DFT results

DFT-r2SCAN predicts that La3Pt2Cu4 (C2/m) has a cell volume per atom of 21.2 Å³ per atom. SevenNet-0 (machine-learned potential) gives Ag2ZnGeSe2Te2 (C2) a lowest optical phonon frequency at Γ (imaginary shown as negative) of 27.75 cm⁻¹. r2SCAN+rVV10 gives InGaSb2(001) [P-4m2] [zincblende (100)] deposited on CuI(110) [F-43m] a work per unit area to separate the interface into two free surfaces of 0.44 J/m², a minimum atom–atom distance between film and substrate of 2.48 Å and a dipole potential step across the interface of -0.75 eV. WC gives Cu2CdSiS2Se2 (C2) (remark: doubtful: it includes the strain energy of another functional's geometry) a ΔHf of -0.44 eV/atom. DFT-PBEsol predicts that Ru at the Mn position (Ru_Mn) in PtMn (P4/mmm) (on 1 of 16 sublattice sites) has a spin polarization near EF of 0.45 %, a total magnetic moment per cell of 2.292 μ_B and a largest on-site spin moment of 3.536 μ_B. DFT (LDA) predicts that β-BaZrP2O8 has a cell volume per atom of 14.4 Å³ per atom. PBEsol+DMFT predicts that Si substituting for Ni in Zr3NiO (Cmcm) (1 in 6) has a largest lasting magnetic moment of any d shell in the paramagnetic regime of 0.060 μ_B and a largest unscreened (instantaneous) d-shell local moment of 1.068 μ_B. DFT-r2SCAN predicts that the (110) surface of FeRh3Al4 (P4/mmm) has a surface energy per unit area of 2.09 J/m².